{"formula": "Gd₂O₆TiZn", "sg": "P2₁/c, no. 14", "case": "(111) face", "xc": "r2SCAN", "surface energy [J/m2]": 1.23}
{"formula": "Ti3GaB8", "sg": "P6/mmm", "case": "(0001) surface", "xc": "r2SCAN", "surface energy [J/m2]": 2.71}
{"formula": "C₃Hf₂Zr", "sg": "P3̄m1, no. 164", "case": "(101̄0) face, terminated by C (out of HfC) over Hf (out of HfC) and ZrC", "xc": "r2SCAN", "surface energy [J/m2]": 3.62}
{"formula": "PdTa₅", "sg": "Cmmm, no. 65", "case": "(010) face, thickness t = 20.2 Å", "xc": "PET-MAD-S 1.6 (machine-learned potential)", "surface energy [J/m2]": 2.97}
{"formula": "Co₂Fe₂Ni", "sg": "R3m, no. 160", "case": "(112̄0) face, thickness t = 6.2 Å", "xc": "r2SCAN", "surface energy [J/m2]": 2.39}
{"formula": "Ba₄Bi₂O₉", "sg": "P6₃/mmc, no. 194", "case": "(101̄2) face", "xc": "r2SCAN", "remark": "perhaps lowered by a distortion", "surface energy [J/m2]": 0.68}
{"formula": "Cs₂SnTe₅", "sg": "I4/mcm, no. 140", "case": "(101) face", "xc": "r²SCAN+rVV10", "remark": "may be polar", "surface energy [J/m2]": 0.36}
{"formula": "GaMn₃V₂", "sg": "Cmmm, no. 65", "case": "(010) face", "xc": "r2SCAN", "surface energy [J/m2]": 1.75}